DFT results

Calculations on Pd2CuIn [P3m1] with PET-MAD-S 1.6 (machine-learned potential) yield a volume of the unit cell of 63.76 Å³, a number of formula units Z of 1 and a volume per atom of 15.94 Å³.
Calculations on BaMg₂WN₄ [P3₁21] with r2SCAN yield a volume of the unit cell (24 atoms) of 361.9 Å³.
With WC, we obtain for Sn₃Cd₃STe₅ [Cm] a volume of the conventional unit cell (Z = 2) of 664.9 Å³.
Calculations on GeSiO₄ [Cc] with PBEsol yield a volume of the unit cell of 375.3 Å³ and a number of formula units Z of 4.
With PBEsol, we obtain for RuPt4NiAl4 [Amm2] a unit cell volume of 289.2 Å³ and a number of atoms in the cell of 20.
With BEEF-vdW, we obtain for La₂HfZrGe₂ [Immm] a unit cell volume of 305.6 Å³ and a number of formula units Z of 2.
Calculations on Y₂RhIn₈ [P4/mmm] with r2SCAN yield a unit-cell volume of 257.8 Å³, a number of atoms in the cell of 11 and a volume per atom of 23.44 Å³.
Calculations on NiAl₂Ru₂ [P4/m] with PBEsol yield a unit cell volume (10 atoms) of 126.8 Å³ and a volume per atom of 12.68 Å³.